compound	space group	method	remark	total magnetic moment [μB per formula unit]
SbVS4	P63/mmc	optB86b-vdW	another spin order may be lower	0.89
Na2MnFeO4	#10	r²SCAN+U	-	0.00
rock-salt cobalt monoxide	#225	DFT (PBEsol)	in its own antiferromagnetic order	0.00
Ba2NF	R-3m	r2SCAN meta-GGA	-	0.00
Sr2ScNbO6	P21/c	r2SCAN meta-GGA	-	0.00
HfZr3O8	P1	r2SCAN meta-GGA	-	0.00
Na3Dy4Cu24PdO32	#44	r²SCAN+U	4f moments left out; the magnetic order is undecided	1.00
PtCd	Pmma	r2SCAN meta-GGA	-	0.00
Mn2SbF7	Cm	r²SCAN+rVV10	-	0.00
Mn2Ru3	#71	DFT (PBE)	not the ground state	3.26
Lu3Ni2Ir4B3	C2	r2SCAN meta-GGA	-	0.00
Ni7Cu	#225	r²SCAN+rVV10	-	4.59